Simulation summary

Task: estimate the DFT (r2SCAN) result for Ti4InSnN2 (space group P-6m2).
Answer: E_f -1.2 eV/atom

Task: estimate the DFT (r2SCAN) result for Y2Zn (space group Pnma, No. 62).
Answer: width of the photon-energy range with hyperbolic dispersion 0.00 eV and average imaginary part of the interband relative permittivity (800–2500 nm) 39

Q: What does DFT (r2SCAN) give for Zr4BiSbAs2 (space group P-6m2)?
A: The plasma energy ħω_p is 2.34 eV, the RMS Fermi velocity is 4.10 ×10⁵ m/s, the ρλ is 40.7 ×10⁻¹⁶ Ω m², the minimum plasma frequency is 1.98 eV, the ħω_p (max) is 2.50 eV and the resistivity × MFP along the best axis is 35.6 ×10⁻¹⁶ Ω m².

Task: estimate the DFT (r2SCAN) result for CaRuIr2Ga4 (space group R-3m, No. 166).
Answer: Bader partial charge averaged over Ca sites 1.42 e, Bader partial charge averaged over Ru sites -0.47 e, Bader partial charge averaged over Ir sites -1.32 e and Bader partial charge averaged over Ga sites 0.42 e

Q: What does MS0 give for SrAu2S2 (space group P-3m1, No. 164)?
A: The average volume per atom is 24 A^3/atom.

Q: What does DFT (r2SCAN) give for ThTc4Ge2 (space group Cmmm, No. 65)?
A: The Fermi-level DOS including spin-orbit effects is 0.52 per eV per atom.

Task: estimate the DFT (r2SCAN) result for BaZr2Ir3Al3 (space group P4/nmm, No. 129).
Answer: density ρ 8.91 g cm⁻³, cohesive energy 5.77 eV/atom and DOS(E_F) 0.726 per eV per atom

Task: estimate the r2SCAN+rVV10 shifted to the HSE06 gap result for dashkovaite (C2H6MgO6).
Answer: threshold energy for direct absorption of 1 per micrometer 7.13 eV, computed E_onset − E_g 0.19 eV, threshold energy for direct absorption of 10 per micrometer 7.52 eV, linear absorption coefficient (direct transitions, 589 nm) 0.00 per μm and ideal PCE at 0.5 μm absorber thickness (direct transitions only) 0.0 %

Q: What does r2SCAN+U give for Mg2CdPuO6 (space group R3, No. 146)?
A: The ΔE_hull is 88 meV per atom and the density ρ is 6.82 g cm⁻³.

Task: estimate the DFT (r2SCAN) result for SrYCuS3 (space group Pnma) (at 300 K).
Answer: median velocity of phonons carrying heat along the best-conducting direction 1.9 km/s and τ_median of heat carriers along the axis of largest κ 7.7 ps

Task: estimate the DFT (r2SCAN) result for CoIr (space group I41/amd, No. 141).
Answer: elastic constant C11 334 GPa, elastic constant C12 209 GPa, elastic constant C13 220 GPa, elastic constant C33 461 GPa, elastic constant C44 194 GPa and elastic constant C66 157 GPa

Task: estimate the r2SCAN + spin-orbit coupling result for electrons in the conduction band of Mg3MoN4 (space group C2/m, No. 12).
Answer: Seebeck coefficient S at T = 300 K and doping concentration 1e+18 cm⁻³ -574 μV K⁻¹, Seebeck coefficient S at T = 300 K and doping concentration 1e+19 cm⁻³ -378 μV K⁻¹, Seebeck coefficient S at T = 300 K and doping concentration 1e+20 cm⁻³ -193 μV K⁻¹ and Seebeck coefficient S at T = 300 K and doping concentration 1e+21 cm⁻³ -76 μV K⁻¹

Task: estimate the DFT (r2SCAN) result for monoclinic Y2WO6.
Answer: E_f -3.3 eV/atom
Experimentally, it has a formation enthalpy of -2929 kJ/mol.

Task: estimate the HSE06+D3(BJ) result for Y4Bi2Se9 (space group P-1, No. 2).
Answer: computed minimum vertical band gap 2.481 eV and direction-averaged hole mass m_h (harmonic mean) 1.145 mₑ

Task: estimate the r2SCAN with HSE06 band edges result for a substitutional Sr impurity at the Ag site in Ag2SiO3 (space group P212121, No. 19) (site 4a at 0.1 0.13 0.62, in equilibrium with the phases into which the crystal would decompose) (remark: further charges may be stable).
Answer: formation energy at the VBM for charge state +1 0.28 eV and formation energy at the VBM for charge state 0 2.21 eV

Q: What does DFT (r2SCAN) give for the (010) facet of SrAgVTe3 (space group P21/m, No. 11) (8.4 Å film) (remark: doubtful: it includes the strain energy of another functional's geometry)?
A: The surface energy is 0.5 J m-2.

Task: estimate the r2SCAN+rVV10 result for TlAt5 (space group Cm, No. 8).
Answer: E_f -0.1 eV/atom

Q: What does r2SCAN with HSE06 band edges give for a substitutional Eu impurity at the Sr site in Sr2ScGaO5 (space group Ima2, No. 46) (in the growth that favours it most)?
A: The defect formation enthalpy with the Fermi energy at midgap is -0.10 eV.

Q: What does an estimate of Ce³⁺'s light (r2SCAN+U ΔSCF and a learned potential's force constants) give for Lu2SCl4 (space group C2/c, No. 15)?
A: The estimated ΔE_Stokes(Ce³⁺) is 0.34 eV and the estimated spectral width of each of the two luminescence bands of trivalent cerium at 300 K is 226 meV.

Task: estimate the hybrid DFT (HSE06) result for KSiO2H (space group Cmcm, No. 63) (remark: doubtful: it relaxed to a cell whose proportions differ from the given one's by over 8%).
Answer: average volume per atom 26 A^3/atom

Q: What does DFT (r2SCAN) give for CrFe2Ru (space group P4/mmm, No. 123)?
A: The Bader partial charge averaged over Cr sites is 0.66 e, the Bader partial charge averaged over Fe sites is 0.09 e and the Bader partial charge averaged over Ru sites is -0.84 e.

Q: What does DFT (r2SCAN) give for Y2Ir (space group Pnma, No. 62)?
A: The bandgap calculated with spin–orbit coupling (SOC) is 0.00 eV.

Q: What does DFT (r2SCAN) give for V2Ni9Cu (space group P4/mmm, No. 123)?
A: The plasma energy ħω_p is 2.37 eV, the RMS Fermi velocity is 2.11 ×10⁵ m/s, the ρλ is 22.4 ×10⁻¹⁶ Ω m², the minimum plasma frequency is 1.90 eV, the ħω_p (max) is 2.58 eV and the resistivity × MFP along the best axis is 19.8 ×10⁻¹⁶ Ω m².

Task: estimate the r2SCAN+rVV10 with HSE06 band edges result for a native As interstitial in CaAl2Si2-type BaCd2As2 (remark: further charges may be stable).
Answer: number of unpaired electrons (q = +3) 0.00, number of unpaired electrons (q = +2) 1, number of unpaired electrons (q = +1) 0.00, number of unpaired electrons (q = 0) 1 and number of unpaired electrons (q = -1) 0.00

Q: What does DFT (r2SCAN) give for EuNbO4 (space group C2/c, No. 15)?
A: The magnetic moment per atom is 1.0 μB per atom.

Q: What does DFT (r2SCAN) give for the (100) surface of MgTiO3 (space group P-1) (15.1 Å film)?
A: The surface energy is 0.9 J m-2.

Task: estimate the DFT (PBEsol) result for V4WC4P (space group R-3m, No. 166).
Answer: lowest ω_opt(Γ) (< 0 if imaginary) 87.79 cm⁻¹

Task: estimate the r2SCAN + spin-orbit coupling result for electrons in the conduction band of Hg4Te3Se (space group Pmn21, No. 31) (remark: The undoped crystal's own electrons and holes change the coefficient by 10 μV/K or more up to 10¹⁸ per cm³ at 300 K, up to 10¹⁹ at 600 K and up to 10¹⁹ at 900 K, and the second set's often at heavier doping and lower temperature too. Those values hang on the gap, and on giving electrons and holes the same relaxation time. r2SCAN usually makes a gap too narrow. HSE06 gives these bands no gap).
Answer: Seebeck coefficient S at T = 300 K and doping concentration 1e+18 cm⁻³ -93 μV K⁻¹, Seebeck coefficient S at T = 300 K and doping concentration 1e+19 cm⁻³ -72 μV K⁻¹ and Seebeck coefficient S at T = 300 K and doping concentration 1e+20 cm⁻³ -21 μV K⁻¹

Q: What does r2SCAN+U give for Mg(VO)4(PO4)4 (space group P1, No. 1)?
A: The depth of the opposite-spin VBM below the overall VBM is 1.61 eV and the energy of the other spin channel's band edge above the conduction band minimum is 0.01 eV.

Q: What does r2SCAN+rVV10 give for a film of Pnma SrCaGe(101) on Pbcn BiVO4(001)?
A: The ideal work of separation (W_sep) is 1.79 J m-2, the shortest film–substrate distance is 2.34 Å and the interface dipole (ID) is -2.23 eV.

Q: What does r2SCAN+U give for PdCr2O6 (space group Pnnm)?
A: The E_f is -1.5 eV/atom.

Task: estimate the DFT (r2SCAN) result for Sc8Cu2Au (space group C2/m).
Answer: E_f -0.2 eV/atom